First-principles data

Ba6Au3N2 in I4/mmm was studied in r²SCAN, where its reflectivity (450 nm) equals 17 %, its reflectivity (550 nm) equals 31 %, its reflectivity (633 nm) equals 29 % and its reflectivity (650 nm) equals 31 %. Y4ZnIn in P4/mmm was studied in r²SCAN, where its reflectivity (450 nm) equals 47 %, its reflectivity (550 nm) equals 48 %, its reflectivity (633 nm) equals 50 % and its reflectivity (650 nm) equals 50 %. Y3ScPd4 in Pmmm was studied in r²SCAN, where its reflectivity (450 nm) equals 35 %, its reflectivity (550 nm) equals 46 %, its reflectivity (633 nm) equals 60 % and its reflectivity (650 nm) equals 62 %. Er5Si3C in P63/mcm was studied in r²SCAN, where its reflectivity (450 nm) equals 43 %, its reflectivity (550 nm) equals 45 %, its reflectivity (633 nm) equals 42 % and its reflectivity (650 nm) equals 41 %. Within r²SCAN, MnNiSb2 in P-3m1 is found to have a reflectivity (450 nm) of 50 %, a reflectivity (550 nm) of 57 %, a reflectivity (633 nm) of 62 % and a reflectivity (650 nm) of 62 %. Within r²SCAN, MoCr2C in Cmcm is found to have a reflectivity (450 nm) of 58 %, a reflectivity (550 nm) of 60 %, a reflectivity (633 nm) of 62 % and a reflectivity (650 nm) of 61 %. Mg3ZrPt4 in Pmma was studied in r²SCAN, where its reflectivity (450 nm) equals 56 %, its reflectivity (550 nm) equals 58 %, its reflectivity (633 nm) equals 59 % and its reflectivity (650 nm) equals 59 %. Within r²SCAN, YAu4 in I4/m is found to have a reflectivity (450 nm) of 54 %, a reflectivity (550 nm) of 59 %, a reflectivity (633 nm) of 59 % and a reflectivity (650 nm) of 60 %. ScTiC2 in P63/mmc was studied in r²SCAN, where its reflectivity (450 nm) equals 32 %, its reflectivity (550 nm) equals 41 %, its reflectivity (633 nm) equals 44 % and its reflectivity (650 nm) equals 43 %. Pt2GaAl3 in Pmc21 was studied in r²SCAN, where its reflectivity (450 nm) equals 52 %, its reflectivity (550 nm) equals 50 %, its reflectivity (633 nm) equals 53 % and its reflectivity (650 nm) equals 53 %. Mn2CrGa in P4/mmm was studied in r²SCAN, where its reflectivity (450 nm) equals 42 %, its reflectivity (550 nm) equals 45 %, its reflectivity (633 nm) equals 52 % and its reflectivity (650 nm) equals 52 %. Y5MgAg6 in Immm was studied in r²SCAN, where its reflectivity (450 nm) equals 39 %, its reflectivity (550 nm) equals 42 %, its reflectivity (633 nm) equals 53 % and its reflectivity (650 nm) equals 57 %. Within r²SCAN, UNpFeIr in F-43m is found to have a reflectivity (450 nm) of 63 %, a reflectivity (550 nm) of 62 %, a reflectivity (633 nm) of 63 % and a reflectivity (650 nm) of 63 %. Within r²SCAN, Ti2RuCu in P4/mmm is found to have a reflectivity (450 nm) of 49 %, a reflectivity (550 nm) of 53 %, a reflectivity (633 nm) of 51 % and a reflectivity (650 nm) of 51 %. VNi2Al5 in I4/mmm was studied in r²SCAN, where its reflectivity (450 nm) equals 49 %, its reflectivity (550 nm) equals 52 %, its reflectivity (633 nm) equals 56 % and its reflectivity (650 nm) equals 55 %. NiPd3Sb2 in Cmc21 was studied in r²SCAN, where its reflectivity (450 nm) equals 54 %, its reflectivity (550 nm) equals 57 %, its reflectivity (633 nm) equals 60 % and its reflectivity (650 nm) equals 60 %. Li2ZnGe in P63/mmc was studied in r²SCAN, where its reflectivity (450 nm) equals 48 %, its reflectivity (550 nm) equals 43 %, its reflectivity (633 nm) equals 39 % and its reflectivity (650 nm) equals 38 %. CeMnH5 in Cmcm was studied in r²SCAN, where its reflectivity (450 nm) equals 27 %, its reflectivity (550 nm) equals 25 %, its reflectivity (633 nm) equals 21 % and its reflectivity (650 nm) equals 21 %. CaAgZn in Pnma was studied in r²SCAN, where its reflectivity (450 nm) equals 72 %, its reflectivity (550 nm) equals 72 %, its reflectivity (633 nm) equals 70 % and its reflectivity (650 nm) equals 69 %. Ca2PaRh2 in C2/c was studied in r²SCAN, where its reflectivity (450 nm) equals 46 %, its reflectivity (550 nm) equals 43 %, its reflectivity (633 nm) equals 50 % and its reflectivity (650 nm) equals 51 %. LaTiAlGe2 in I-4m2 was studied in r²SCAN, where its reflectivity (450 nm) equals 40 %, its reflectivity (550 nm) equals 50 %, its reflectivity (633 nm) equals 54 % and its reflectivity (650 nm) equals 54 %. Within r²SCAN, α-PbO2 in Pbcn is found to have a reflectivity (450 nm) of 21 %, a reflectivity (550 nm) of 21 %, a reflectivity (633 nm) of 21 % and a reflectivity (650 nm) of 21 %. MgNbIr2 in I4/mmm was studied in r²SCAN, where its reflectivity (450 nm) equals 56 %, its reflectivity (550 nm) equals 53 %, its reflectivity (633 nm) equals 51 % and its reflectivity (650 nm) equals 51 %. Within r²SCAN, Hf2InP in R3m is found to have a reflectivity (450 nm) of 50 %, a reflectivity (550 nm) of 49 %, a reflectivity (633 nm) of 49 % and a reflectivity (650 nm) of 50 %. Within r²SCAN, Ta2NbAlB8 in P6/mmm is found to have a reflectivity (450 nm) of 48 %, a reflectivity (550 nm) of 54 %, a reflectivity (633 nm) of 62 % and a reflectivity (650 nm) of 62 %. Zr8C5 in R-3m was studied in r²SCAN, where its reflectivity (450 nm) equals 37 %, its reflectivity (550 nm) equals 40 %, its reflectivity (633 nm) equals 45 % and its reflectivity (650 nm) equals 46 %. Within r²SCAN, Ta6CrAl in Pm-3 is found to have a reflectivity (450 nm) of 59 %, a reflectivity (550 nm) of 62 %, a reflectivity (633 nm) of 68 % and a reflectivity (650 nm) of 68 %. Within r²SCAN, Zn2Ga2Sn in I4/mmm is found to have a reflectivity (450 nm) of 86 %, a reflectivity (550 nm) of 86 %, a reflectivity (633 nm) of 85 % and a reflectivity (650 nm) of 85 %. Within r²SCAN, SrAuGe in P63/mmc is found to have a reflectivity (450 nm) of 57 %, a reflectivity (550 nm) of 53 %, a reflectivity (633 nm) of 54 % and a reflectivity (650 nm) of 55 %. Within r²SCAN, Mg4IrPd2 in R-3m is found to have a reflectivity (450 nm) of 57 %, a reflectivity (550 nm) of 64 %, a reflectivity (633 nm) of 66 % and a reflectivity (650 nm) of 66 %. Within r²SCAN, Pd8Cu2Au3 in P2/m is found to have a reflectivity (450 nm) of 57 %, a reflectivity (550 nm) of 60 %, a reflectivity (633 nm) of 63 % and a reflectivity (650 nm) of 64 %. Within r²SCAN, Re6RhPt in P-6m2 is found to have a reflectivity (450 nm) of 59 %, a reflectivity (550 nm) of 52 %, a reflectivity (633 nm) of 55 % and a reflectivity (650 nm) of 56 %.